1. CaGe3Se4 (space group Pm): AMSET (on HSE06's bands) electron mobility in the photodiode 53.6 cm2/V·s, photodiode hole mobility μ_h 201.5 cm2/V·s